Simulation summary

Mg4Pd5PtP6 (Immm) by r2SCAN => total magnetization 0.00 μB per formula unit